First-principles data

Within r2SCAN, orthorhombic SnSSe [Imma] is found to have a unit cell volume of 610.4 Å³, a number of formula units Z of 8 and a volume per atom of 25.43 Å³.
Within PET-OMat-S (machine-learned potential), cubic double perovskite Cs2NaBiF6 is found to have a unit cell volume (Z = 4) of 813.6 Å³.
hexagonal Y3IrAl3SnGe [P-6] was studied in HSE06, where its unit cell volume (Z = 1) equals 185.6 Å³.
orthorhombic ZnMnO2 [Pna21] was studied in r2SCAN, where its unit cell volume equals 198.4 Å³, its number of atoms in the cell equals 16 and its volume per atom equals 12.40 Å³.